Simulation summary

Crystal & Space group & System & Theory & Remark & Result \\
\hline
C6H2B2Cl2Se4 & P-1 & - & r²SCAN+D3(BJ) & - & a-axis length 4.107 angstrom; b-axis length 7.288 angstrom; unit-cell edge length c 10.41 angstrom; calculated density 2.620 g cm⁻³; nearest-neighbor distance averaged over all atoms 1.528 angstrom; minimum first-shell distance around Se 1.895 angstrom \\
InAs/amorphous Be0.7Mg0.3O0.73N0.18 interface & - & - & r²SCAN & a learned potential made the glass; this method failed its lab check & gate dielectric density 2.479 g cm⁻³; electronic contribution to the insulator's dielectric constant 2.976 \\
Sc4BiS2 & Cmcm & - & Eliashberg theory (on r²SCAN's linear response, with PBEsol's spin-orbit correction) & - & γ (r2SCAN, with SOC correction if any) 7.74 mJ/(mol K²); r2SCAN superconducting critical temperature from the anisotropic Eliashberg equations with any spin–orbit coupling (SOC) correction applied 0.0 K; electron-phonon coupling parameter λ_el-ph 0.28; superconducting critical temperature T_c (isotropic Migdal–Eliashberg, r2SCAN, with any spin–orbit coupling correction) 0.0 K; λ⟨ω²⟩ (r2SCAN, with any SOC correction) 127 meV²; ω_ln 15.8 meV \\
HfIr6Al5 intermetallic & Immm, orthorhombic & - & r²SCAN & - & mean imaginary part of the interband dielectric function from 800 to 2500 nm 27 \\
Zn5S2SeTe2 & I-4m2 & - & GGA-PBEsol & - & formation energy from the elements -0.58 eV/atom \\
MnFe3Co3Pt intermetallic & P4mm, tetragonal & - & LDA & not the ground state; doubtful & c13 167.1 GPa; c33 368.9 GPa; c44 212.9 GPa; largest atomic spin magnetic moment 2.346 μ_B; magnetocrystalline anisotropy K per atom (K > 0 for an easy axis) 0.257 meV per atom; uniaxial magnetocrystalline anisotropy constant K_u (positive for easy axis) 3.877 MJ/m³ \\
YInTe3 & Ama2 & - & r²SCAN+rVV10 & - & main component V_zz of the EFG tensor at Y -1.55 ×10²¹ V/m²; yttrium electric field gradient (EFG) asymmetry parameter 0.87; main component V_zz of the EFG tensor at In 4.80 ×10²¹ V/m²; indium electric field gradient (EFG) asymmetry parameter 0.97; In quadrupolar coupling magnitude 89.6 MHz; highest-frequency In NQR line 13.7 MHz \\
hexagonal Mn3Ge & P63/mmc & dilute Hf solute & r²SCAN & it replaces Mn & solution enthalpy at the solid solubility limit 1.31 eV; ΔV 12.2 Å³ per solute atom; solute magnetic moment -0.4 μ_B \\
Be2SnPbBi4 & I-4 & - & HSE & - & mean density of states in a window of roughly ±0.2 eV centred on E_F 0.056 states/eV per atom \\
MgRhPt2 intermetallic & Cmmm, orthorhombic & - & r²SCAN & - & colour parameter L* 87; redness (a*) 0.00; color parameter b* 5; C* (CIELAB color) 5 \\
BaMn2V2O8 (barium manganese vanadium oxide) & R-3, rhombohedral & - & r²SCAN+U & - & energy offset ΔE to the next same-spin valence band 0.24 eV \\
Ag2InGaSe4 & I-4 & N on Se's site & r²SCAN+rVV10 with HSE06 band edges & - & no. of unpaired e⁻ (charge 0) 1; no. of unpaired e⁻ (charge -1) 0.00 \\
IrPtSn4 intermetallic & P4/mmm, tetragonal & (101) surface plane, slab thickness = 7.4 Å & r²SCAN & - & surface energy per unit area 0.69 J m⁻² \\
Ni3Cd intermetallic & I4/mmm, tetragonal & ferromagnetic order & WC & - & net magnetization 0.21 μB/atom \\
Zr2Au2In intermetallic & P4/mbm, tetragonal & - & r²SCAN & - & main component V_zz of the EFG tensor at Zr 8.19 ×10²¹ V/m²; zirconium electric field gradient (EFG) asymmetry parameter 0.73; Zr quadrupolar coupling magnitude 34.8 MHz; highest-frequency Zr NQR line 9.64 MHz; main component V_zz of the EFG tensor at In 5.29 ×10²¹ V/m²; indium electric field gradient (EFG) asymmetry parameter 0.00 \\
Ta2Mo intermetallic & P4/mmm, tetragonal & - & r²SCAN & - & 5d orbital population per Ta atom (occupied states) 3.9; occupied Ta 5d band center relative to the Fermi level -1.91 eV; 4d orbital population per Mo atom (occupied states) 5.3; occupied Mo 4d band center relative to the Fermi level -1.96 eV \\
AuCu3-type YIn3 & Pm-3m & - & r²SCAN & - & superconducting gap parameter Δ 0.15 meV; London magnetic penetration depth 37 nm; SC coherence length (ξ) 830 nm; γ (with electron-phonon mass enhancement) 7.4 mJ/(K² mol of formula units); D(E_F) including both spins 0.52 per eV per atom; ħω_p 6.6 eV \\
Ba3As2O & Pbam, orthorhombic & - & r²SCAN+rVV10 & - & energy offset between the first and second valence bands 0.16 eV \\
Cmcm BaPd (111) on C2/m Ga4GeO8 (001) & - & - & r²SCAN+rVV10 with HSE06 band edges & this method failed a lab check: a barrier's change between two metals on one substrate & φ_Bn 0.83 eV; φ_Bp 3.42 eV \\
amorphous Se-Sb-Ge (32 at.% Sb and 5 at.% Ge, balance Se) & - & - & r²SCAN+rVV10 & a learned potential made the glass; this method failed its lab check; its conductivities tend to be low & thermal conductivity (Allen-Feldman, 600 K) 0.168 W/(m·K) \\
TiC on β-Ga2O3(010) & - & - & r²SCAN & - & specific interface energy γ_i 0.95 J m⁻² \\
Mg2Ir3Sn & Cmmm & - & r²SCAN & - & imaginary part of the interband dielectric function at 0.5 eV 31; imaginary part of the interband dielectric function at 0.75 eV 22; imaginary part of the interband dielectric function at 1 eV 17; imaginary part of the interband dielectric function at 1.25 eV 15; imaginary part of the interband dielectric function at 1.5 eV 18; imaginary part of the interband dielectric function at 2 eV 17 \\
HgPdIr2O6 (mercury palladium iridium oxide) & Cmmm, orthorhombic & - & r²SCAN & - & formation energy from the elements -0.74 eV/atom \\
Mg3Rh4Bi intermetallic & R-3m, rhombohedral & - & r²SCAN & - & unscreened Drude plasma frequency ħω_p 4.03 eV; smallest principal value of unscreened ħω_p 3.95 eV; lowest plasmon frequency 16.66 eV; plasmonic figure of merit −ε′/ε″ at 633 nm 0.03; total solar absorptance of an opaque surface 43 %; visible transmittance T_vis at a film thickness of 10 nm 23 % \\